Calculated properties

NaTlAc2Te4 (space group P2/m) was studied in r2SCAN+rVV10, where its electron mass (along a) equals 0.47 m_e, its electron mass (along b) equals 0.47 m_e and its electron mass (normal to the ab plane) equals 0.70 m_e.
Within r2SCAN+rVV10, C30H28B2N2O4 (space group P-1) is found to have an electron mass (at 18° from [1−1−1]) of 3.2 m_e, an electron mass (at 7° from [111]) of 8.5 m_e and an electron mass (at 7° from [01−1]) of 30 m_e.
Within r2SCAN+rVV10, C12H8BrClN2O4 (space group P-1) is found to have an electron mass (at 23° from c) of 2.6 m_e, an electron mass (at 16° from b) of 7.0 m_e and an electron mass (at 14° from the normal to the bc plane) of 14 m_e.
PbInCrCl6 (space group P312) was studied in r2SCAN+U+rVV10, where its electron mass (in the ab plane) equals 3.4 m_e and its electron mass (along c) equals 3.2 m_e.
LiSr2BiO (space group P4/mmm) was studied in r2SCAN, where its electron mass (in the ab plane) equals 0.24 m_e and its electron mass (along c) equals 0.14 m_e.
C16H14CuO6 (space group P2_1/c) was studied in r2SCAN+rVV10, where its electron mass (along b) equals 22 m_e.
C13H10ClN3OS (space group P-1) was studied in r2SCAN+rVV10, where its electron mass (at 6° from a) equals 4.8 m_e, its electron mass (at 10° from [01−1]) equals 20 m_e and its electron mass (at 5° from [111]) equals 35 m_e.
Within r2SCAN, Ti2Co2BiSb (space group Pm) is found to have an electron mass (along b) of 1.9 m_e, an electron mass (at 11° from a) of 1.9 m_e and an electron mass (at 11° from the normal to the ab plane) of 2.0 m_e.
Within r2SCAN+rVV10, HgSiAsH (space group P3m1) is found to have an electron mass (in the ab plane) of 0.21 m_e and an electron mass (along c) of 0.41 m_e.
Within r2SCAN+rVV10, C6H7BrO4 (space group P-1) is found to have an electron mass (at 5° from b) of 3.4 m_e, an electron mass (at 5° from the normal to the bc plane) of 6.0 m_e and an electron mass (at 2° from the normal to the ab plane) of 46 m_e.
C8H10Cl2N6Zn (space group C2/c) was studied in r2SCAN+rVV10, where its electron mass (at 3° from c) equals 2.3 m_e, its electron mass (along b) equals 2.5 m_e and its electron mass (at 3° from the normal to the bc plane) equals 5.3 m_e.
C16H12N2 (space group P2_1/c) was studied in r2SCAN+rVV10, where its electron mass (along a) equals 1.9 m_e, its electron mass (along b) equals 3.8 m_e and its electron mass (normal to the ab plane) equals 10 m_e.
Within r2SCAN+rVV10, Rb2DyYTe4 (space group P2/m) is found to have an electron mass (at 3° from the normal to the ab plane) of 0.73 m_e and an electron mass (across that direction) of 0.44 m_e.
Li2La3AmSb2O12 (space group P1) was studied in r2SCAN, where its electron mass (at 7° from [110]) equals 11 m_e and its electron mass (at 9° from [1−10]) equals 13 m_e.
Rb2Ni3Se4 (space group Fddd) was studied in r2SCAN, where its electron mass (along b) equals 0.99 m_e, its electron mass (along c) equals 1.2 m_e and its electron mass (along a) equals 1.6 m_e.
K2PdCl4 (space group P4/mmm) was studied in r2SCAN+rVV10, where its electron mass (in the ab plane) equals 0.74 m_e and its electron mass (along c) equals 8.1 m_e.
MnInZrF7 (space group Cmcm) was studied in r2SCAN+U, where its electron mass (along a) equals 0.85 m_e, its electron mass (along c) equals 1.3 m_e and its electron mass (along b) equals 2.0 m_e.
Within r2SCAN+rVV10, CsPbTmBr6 (space group P312) is found to have an electron mass (in the ab plane) of 1.5 m_e and an electron mass (along c) of 2.1 m_e.
KCdRuCl6 (space group P312) was studied in r2SCAN+rVV10, where its electron mass (in the ab plane) equals 6.4 m_e and its electron mass (along c) equals 43 m_e.
Within r2SCAN+rVV10, Tl3LaSm2S6 (space group C2/m) is found to have an electron mass (along a) of 0.76 m_e, an electron mass (along b) of 0.88 m_e and an electron mass (normal to the ab plane) of 4.5 m_e.
ordered Rb0.5K0.5PbSb (space group P3m1) was studied in r2SCAN+rVV10, where its electron mass (in the ab plane) equals 0.22 m_e and its electron mass (along c) equals 0.53 m_e.
C8H21NO3Se (space group P-1) was studied in r2SCAN+rVV10, where its electron mass (at 4° from [01−1]) equals 5.2 m_e and its electron mass (at 18° from a) equals 25 m_e.
BaGdFe2O5 (space group Pmma) was studied in r2SCAN+U, where its electron mass (along c) equals 0.69 m_e, its electron mass (along a) equals 1.4 m_e and its electron mass (along b) equals 2.7 m_e.
C6H10N18O2 (space group P-1) was studied in r2SCAN+rVV10, where its electron mass (at 4° from [110]) equals 6.8 m_e and its electron mass (at 15° from [1−10]) equals 11 m_e.